Simulation summary

Q: What does PBEsol give for RuO2 [P42/mnm] (-0.5% uniaxial strain along [001])?
A: The mean lateral strain ε_lat is 0.190 %.

Task: estimate the r2SCAN result for Co2Ni [C2/c].
Answer: atomic volume 10.7 Å³/atom